Computed values

KBiGeS3 [P21/m]
functional: r2SCAN+SOC
VB spin splitting: 0.00 meV
valence-band spin-splitting coefficient α: 0.00 eV Å
conduction band spin-splitting energy: 0.00 meV
CB spin-splitting coefficient α: 0.00 eV Å

Sr5Se4S [I4/mmm]
functional: r2SCAN+SOC
VB spin splitting: 0.00 meV
valence-band spin-splitting coefficient α: 0.00 eV Å
conduction band spin-splitting energy: 0.00 meV
CB spin-splitting coefficient α: 0.00 eV Å

Rb(NH3)2Cl [Ibam, no. 72]
functional: r2SCAN+SOC
VB spin splitting: 0.00 meV
valence-band spin-splitting coefficient α: 0.00 eV Å
conduction band spin-splitting energy: 0.00 meV
CB spin-splitting coefficient α: 0.00 eV Å

C26H8F2N4S4 [P-1]
functional: r2SCAN+SOC
VB spin splitting: 0.00 meV
valence-band spin-splitting coefficient α: 0.00 eV Å
conduction band spin-splitting energy: 0.00 meV
CB spin-splitting coefficient α: 0.00 eV Å

Li2CuIBr2 [Cmc2_1, no. 36]
functional: r2SCAN+SOC
VB spin splitting: 0.00 meV
conduction band spin-splitting energy: 0.00 meV

C8H10N4O4 [P-1, no. 2]
functional: r2SCAN+SOC
VB spin splitting: 0.00 meV
valence-band spin-splitting coefficient α: 0.00 eV Å
conduction band spin-splitting energy: 0.00 meV
CB spin-splitting coefficient α: 0.00 eV Å

Sb(TeO3)Cl [Pnma, no. 62]
functional: r2SCAN+SOC
VB spin splitting: 0.00 meV
valence-band spin-splitting coefficient α: 0.00 eV Å
conduction band spin-splitting energy: 0.00 meV
CB spin-splitting coefficient α: 0.00 eV Å

Ba2LaGaS5 [P-1, no. 2]
functional: r2SCAN+SOC
VB spin splitting: 0.00 meV
valence-band spin-splitting coefficient α: 0.00 eV Å
conduction band spin-splitting energy: 0.00 meV
CB spin-splitting coefficient α: 0.00 eV Å